Computed values

Task: estimate the r2SCAN result for Sc4Cu3AuGa4 [Pm].
Answer: unit cell volume 203.1 Å³ and number of atoms in the cell 12

Q: What does MACE-MPA-0 (machine-learned potential) give for In$_{4}$AlSb$_{5}$ [R3m, #160]?
A: The cell volume (hexagonal axes) is 1044 Å³ and the number of formula units Z is 3.